First-principles data

Within hybrid DFT (HSE06), bismuth oxyselenide (space group I4/mmm, tetragonal) is found to have a conventional cell volume (10 atoms) of 184.0 Å³.
Within DFT-PBEsol, ordered PbSe₀.₅S₁.₅ (space group Fmm2, orthorhombic) is found to have a unit cell volume (24 atoms) of 570.1 Å³.
Within MACE-MPA-0 (machine-learned potential), BeMnTe₂ (beryllium manganese telluride) (space group I4̄2d, tetragonal) (remark: not the ground state) is found to have a cell volume of 441.2 Å³ and a number of atoms in the cell of 16.
NbZrTi2O8 (space group P-4m2) was studied in DFT-PBEsol, where its volume of the unit cell (12 atoms) equals 122.6 Å³ and its volume per atom equals 10.22 Å³.
Within DFT (r2SCAN), LiCu3Si (space group Cmcm) is found to have a cell volume V (Z = 4) of 230.6 Å³.
Within DFT (r2SCAN), LiTi₄O₈ (lithium titanium oxide) (space group Cm, monoclinic) is found to have a cell volume of 294.8 Å³ and a number of atoms in the cell of 26.
Within PET-OMAD-S (machine-learned potential), Nb₂RuMo intermetallic (space group Pmmm, orthorhombic) is found to have a unit cell volume of 63.42 Å³ and a number of formula units Z of 1.
CS₂SeY₄ (space group P2/m, monoclinic) was studied in DFT-PBEsol, where its volume of the conventional unit cell equals 160.9 Å³, its number of formula units Z equals 1 and its volume per atom equals 20.12 Å³.
Within DFT (r2SCAN), PdCuSn2 (space group P-3m1) is found to have a unit cell volume (Z = 1) of 77.31 Å³ and a volume per atom of 19.33 Å³.
Within PET-OMat-S (machine-learned potential), ordered Cd₀.₈Hg₀.₂S₀.₈Se₀.₂ (space group R3m, rhombohedral) is found to have a unit-cell volume (hexagonal axes) of 811.1 Å³, a number of atoms in the cell of 30 and a volume per atom of 27.04 Å³.
Within r2SCAN+rVV10, C₇Si (space group P4̄3m, cubic) is found to have a unit cell volume (8 atoms) of 54.71 Å³.
Cu5Ta2S8 (space group I-42m) was studied in r2SCAN+rVV10, where its unit-cell volume (30 atoms) equals 623.7 Å³ and its volume per atom equals 20.79 Å³.
ordered Mg₀.₈Hg₀.₂S₀.₂Te₀.₈ (space group R3m, rhombohedral) was studied in r2SCAN+D4, where its cell volume V (hexagonal axes, 30 atoms) equals 941.8 Å³.
Within r2SCAN+rVV10, Mn₂OSe (space group P4̄m2, tetragonal) is found to have a unit-cell volume of 67.56 Å³ and a number of formula units Z of 1.
Within DFT (r2SCAN), CSi₄Sn₃ (space group Pm, monoclinic) is found to have a unit cell volume of 175.7 Å³ and a number of atoms in the cell of 8.
Y₅ScMg₆ intermetallic (space group Cmmm, orthorhombic) was studied in DFT (r2SCAN), where its volume of the unit cell equals 648.5 Å³, its number of formula units Z equals 2 and its volume per atom equals 27.02 Å³.
Within DFT (r2SCAN), Fe₄Ni₅ intermetallic (space group I4/mmm, tetragonal) is found to have a volume of the conventional unit cell of 199.4 Å³ and a number of atoms in the cell of 18.
ZrTi₂V₂N₅ (zirconium titanium vanadium nitride) (space group Immm, orthorhombic) was studied in DFT-PBE, where its cell volume V (20 atoms) equals 196.4 Å³.
zinc blende ZnS (space group F4̄3m, cubic) was studied in Stillinger-Weber (force field), where its unit cell volume (Z = 4) equals 158.0 Å³.
Within DFT-PBEsol, HfNbO₄ (hafnium niobium oxide) (space group P4̄m2, tetragonal) is found to have a conventional cell volume (Z = 1) of 63.22 Å³.
Pt₂Al₃ intermetallic (space group P3̄m1, trigonal) was studied in vdW-DF-C09, where its conventional cell volume (5 atoms) equals 81.20 Å³ and its volume per atom equals 16.24 Å³.
Fr₃O₈S₂ (space group C2/m, monoclinic) was studied in DFT (r2SCAN), where its cell volume V (26 atoms) equals 545.5 Å³.
CuZnInO3 (space group P3m1) was studied in r2SCAN+D3(BJ), where its conventional cell volume (6 atoms) equals 66.87 Å³.
Within DFT-PBEsol, Tl₂MnSnCl₆ (thallium manganese tin chloride) (space group R3̄, rhombohedral) (remark: not the ground state) is found to have a unit cell volume (hexagonal axes) of 824.2 Å³ and a number of atoms in the cell of 30.
Within r2SCAN+rVV10, AgScO₂ (silver scandium oxide) (space group P6₃/mmc, hexagonal) is found to have a volume of the unit cell (Z = 2) of 109.1 Å³.
Within DFT (r2SCAN), Ba₂AgPuO₆ (barium silver plutonium oxide) (space group I4/m, tetragonal) is found to have a conventional cell volume (20 atoms) of 319.2 Å³.
Ti5FeTe2 (space group I4/mcm) was studied in DFT-PBE, where its unit cell volume equals 561.0 Å³ and its number of formula units Z equals 4.
Within r2SCAN+U, MgV₃O₇ (magnesium vanadium oxide) (space group Pnma, orthorhombic) is found to have a cell volume (Z = 4) of 526.7 Å³.
Within DFT-PBEsol, Zr₂CdC (zirconium cadmium carbide) (space group P6₃/mmc, hexagonal) is found to have a cell volume V of 142.5 Å³ and a number of atoms in the cell of 8.
Within DFT (r2SCAN), LuCuZnAs₂ (lutetium copper zinc arsenide) (space group P2/m, monoclinic) is found to have a unit-cell volume of 187.8 Å³ and a number of atoms in the cell of 10.
Within r2SCAN+U, BiMg₃₀NiO₃₂ (bismuth magnesium nickel oxide) (space group Pmmm, orthorhombic) is found to have a volume of the conventional unit cell of 617.0 Å³, a number of atoms in the cell of 64 and a volume per atom of 9.640 Å³.
Within hybrid DFT (HSE06), As₃GaO₆ (space group P31c, trigonal) is found to have a unit cell volume of 413.8 Å³ and a number of atoms in the cell of 20.